PBE run on Ge5Sn7 (space group P3m1) finished: unit-cell volume = 375.4 Å³, number of atoms in the cell = 12
PBEsol run on NiHoGe2 (space group No. 63) finished: cell volume V (16 atoms) = 277.3 Å³
r²SCAN+rVV10 run on GeSe3 (space group C2/m) finished: cell volume (16 atoms) = 468.3 Å³, volume per atom = 29.27 Å³
PBEsol run on Mo3Nb2Ti (space group No. 65) finished: unit cell volume (Z = 2) = 191.9 Å³